Task: estimate the r²SCAN + SOC result for Fe2NiRh in I4/mmm.
Answer: orbital magnetic moment of nickel with spins along c 0.057 Bohr magnetons and orbital moment of Ni for a-axis magnetisation 0.046 Bohr magnetons

Q: What does LDA give for InGa2N3 in P3m1?
A: The volume is 12.5 Å^3/atom.

Q: What does GGA-PBEsol give for MgZn2O3 in I-4m2 (pressure: 8 GPa)?
A: The wavenumber of the lowest-lying optical phonon at the Brillouin zone centre (negative if imaginary) is 112.6 cm^-1, the lattice thermal conductivity at room temperature, averaged over x, y and z is 29.66 W/mK, the κph(300 K) perpendicular to the c axis is 33.02 W/mK and the κl,avg (300 K, no isotope scattering) is 32.14 W/mK.

Q: What does r²SCAN give for Co4PtIn5 in P4/mmm?
A: The Co 3d contribution to N(EF) in states per eV per Co atom is 0.71, the Pt 5d contribution to N(EF) in states per eV per Pt atom is 0.27, the In 5s contribution to N(EF) in states per eV per In atom is 0.024 and the In 5p contribution to N(EF) in states per eV per In atom is 0.15.

Q: What does r²SCAN give for ZnZr6N4 in Cmcm (remark: metallic, and in good metals electrons carry most of the heat)?
A: The Pugh's ratio B/G is 1.77, the longitudinal sound velocity is 6.94 km s⁻¹, the transverse sound velocity is 3.94 km s⁻¹, the vm is 4.38 km s⁻¹, the ΘD is 537 K and the κph,min is 1.4 W/mK.

Q: What does r²SCAN+rVV10 give for Cr2Se2IBr in P3m1?
A: The modulus of elasticity in shear is 19 GPa and the Young's modulus is 46 GPa.

Q: What does r²SCAN+rVV10 give for Cs2MoOS3 in Pnma?
A: The number of 3p electrons per sulfur atom in filled states is 4.7 and the occupied S 3p band center relative to the valence band maximum is -1.46 eV.

Task: estimate the RPBE result for the (101) facet of TiMoN2 in Pmm2.
Answer: ΔE_CO* (RPBE) -2.11 eV

Q: What does r²SCAN give for the (110) surface of Ti3Se in I-4 (14.2 Å film)?
A: The average nearest-neighbor distance ⟨dNN⟩ is 2.567 Å, the extent of the slab's atomic coordinates along the surface normal is 12.63 Å and the minimum nearest-neighbour distance is 2.525 Å.

Q: What does r²SCAN give for ordered KCd0.5Zn0.5F3 in Fm-3m?
A: The energy spacing of the two uppermost valence bands is 0.00 eV.

Task: estimate the r²SCAN+rVV10 result for CdAlSbS in R3m.
Answer: B0 58 GPa

Task: estimate the r²SCAN + SOC result for GeSi2As3 in C2/m (remark: The undoped crystal's own electrons and holes change the coefficient by 10 μV/K or more up to 10¹⁸ per cm³ at 900 K, and the second set's often at heavier doping and lower temperature too. Those values hang on the gap, and on giving electrons and holes the same relaxation time. r2SCAN usually makes a gap too narrow. HSE06 gives these bands a gap of 1.24 eV).
Answer: intrinsic S(600 K) along the σ_max axis 15 μV K⁻¹, intrinsic S(900 K) along the σ_max axis 93 μV K⁻¹, Seebeck coefficient S of the undoped material at 600 K along the axis of second-highest conductivity -210 μV K⁻¹, Seebeck coefficient S of the undoped material at 900 K along the axis of second-highest conductivity -153 μV K⁻¹, undoped Seebeck coefficient along the third-best conducting direction at 600 K -322 μV K⁻¹ and undoped Seebeck coefficient along the third-best conducting direction at 900 K -348 μV K⁻¹

Task: estimate the r²SCAN+rVV10 result for ordered MgTe0.5Se0.5 in I-42d.
Answer: F_vib including zero-point energy at 50 K 32 meV/atom, F_vib including zero-point energy at 100 K 27 meV/atom, F_vib including zero-point energy at 200 K 6 meV/atom, F_vib including zero-point energy at 298 K -25 meV/atom, F_vib including zero-point energy at 600 K -163 meV/atom and F_vib including zero-point energy at 1000 K -406 meV/atom

Q: What does rVV10 give for SnBiSe3 in R-3?
A: The wavenumber of the lowest-lying optical phonon at the Brillouin zone centre (negative if imaginary) is 28.10 cm^-1.

Task: estimate the GGA-PBEsol result for RaAuSeF in P4/nmm (cell parameters taken from RaAuSF).
Answer: wavenumber of the lowest-lying optical phonon at the Brillouin zone centre (negative if imaginary) -43.44 cm^-1

Q: What does r²SCAN+U give for Tl2HgNpBr6 in R3?
A: The avg. Bader charge (Tl) is 0.72 e, the avg. Bader charge (Hg) is 0.03 e, the avg. Bader charge (Np) is 2.17 e and the avg. Bader charge (Br) is -0.61 e.

Task: estimate the r²SCAN result for V4InSnC2 in P-6m2.
Answer: Drude plasma energy ħΩ_p 3.14 eV, root-mean-square Fermi velocity 2.75 ×10⁵ m/s, ρ0λ product 15.1 ×10⁻¹⁶ Ω m², plasma frequency along the direction where it is lowest 1.94 eV, highest plasma frequency ωp in any direction 3.59 eV and product of resistivity and electron mean free path along the most favourable axis 11.9 ×10⁻¹⁶ Ω m²

Task: estimate the HSE06 result for LaMnCrO6 in P-31c.
Answer: highest Mn on-site moment magnitude within atom-centered spheres 2.59 Bohr magnetons and highest Cr on-site moment magnitude within atom-centered spheres 1.08 Bohr magnetons

Task: estimate the r²SCAN+rVV10 result for bcc W (100) on an orthorhombic PdGe (111) substrate, coincidence cell 3.
Answer: work of interfacial separation 4.42 J m⁻² and shortest film–substrate distance 2.49 Å

Q: What does r²SCAN give for Sr3Cu2In3 in C2/m?
A: The principal EFG component Vzz at the Cu site is 6.05 ×10²¹ V/m², the EFG asymmetry (Cu) is 0.47, the abs(CQ) for Cu is 32.2 MHz and the highest NQR transition frequency for Cu is 16.7 MHz.

Q: What does r²SCAN+rVV10 with HSE06 band edges give for a rhombohedral BaGeF6 (11-20)/cubic Cs2SnCl6 (111) heterostructure?
A: The valence band offset Ev(BaGeF6) − Ev(Cs2SnCl6) is -2.35 eV and the conduction band offset Ec(BaGeF6) − Ec(Cs2SnCl6) is 2.28 eV.

Task: estimate the r²SCAN result for AgZn2AlTe4 in I-42m.
Answer: ordinary refractive index 2.798 and refractive index nc (E ∥ c) 2.792

Task: estimate the r²SCAN+rVV10 result for C in Fd-3m.
Answer: theoretical density 3.54 g/cm3, energy relative to the most stable decomposition products 72 meV/atom and cohesive energy 7.64 eV atom⁻¹
As measured, it has a density of 3.51 g/cm³ (diamond, 298 K, type I) and a cohesive energy of 7.43 eV per atom (diamond, 0 K).

Q: What does r²SCAN give for ScGe2 in Cmcm?
A: The average linear coefficient of thermal expansion (CTE) at 1000 K is 15.2 ppm/K.

Task: estimate the r²SCAN result for TiCr2Mn in F-43m (remark: metallic, and in good metals electrons carry most of the heat).
Answer: Pugh's ratio B/G 1.44, longitudinal sound velocity 5.37 km s⁻¹, transverse sound velocity 3.22 km s⁻¹, vm 3.57 km s⁻¹, ΘD 448 K and κph,min 1.2 W/mK

Q: What does r²SCAN+rVV10 with HSE06 band edges give for a Mg_Ga center in MgGa2SnAs4 in I-42m (in the growth regime where the defect forms most readily)?
A: The formation energy in the 0 charge state with the Fermi level at the valence band maximum is 0.87 eV and the formation energy in the -1 charge state with the Fermi level at the valence band maximum is 0.90 eV.

Task: estimate the HSE06 result for Ac3Ni2GaO9 in P-3m1.
Answer: theoretical spin-resolved band gap (one channel) 3.73 eV

Q: What does r²SCAN give for Ba2PdAu4Ge3 in P-4m2?
A: The spectral reflectance R(λ) at 450 nm is 55 %, the spectral reflectance R(λ) at 550 nm is 55 %, the spectral reflectance R(λ) at 633 nm is 48 % and the spectral reflectance R(λ) at 650 nm is 46 %.

Q: What does r²SCAN give for Zr6CON in P42nm?
A: The single-crystal elastic constant C11 is 213 GPa, the single-crystal elastic constant C12 is 200 GPa, the single-crystal elastic constant C13 is 95.2 GPa, the single-crystal elastic constant C33 is 350 GPa, the single-crystal elastic constant C44 is 119 GPa and the single-crystal elastic constant C66 is 108 GPa.

Q: What does r²SCAN+rVV10 give for P-6m2 WC(10-10) on Fdd2 PdF4(010)?
A: The shortest film–substrate distance is 1.37 Å and the potential step due to the interface dipole is -4.81 eV.

Task: estimate the r²SCAN result for ZrRuGa5 in P4/mmm.
Answer: principal EFG component Vzz at the Zr site -4.25 ×10²¹ V/m², EFG asymmetry (Zr) 0.00, abs(CQ) for Zr 18.1 MHz, highest NQR transition frequency for Zr 5.43 MHz, principal EFG component Vzz at the Ru site 1.29 ×10²¹ V/m² and EFG asymmetry (Ru) 0.00

Task: estimate the r²SCAN result for Zr3TaN4 in R-3m.
Answer: DOS at EF with SOC 0.34 per eV per atom and atomisation energy per atom including spin-orbit effects 7.13 eV atom⁻¹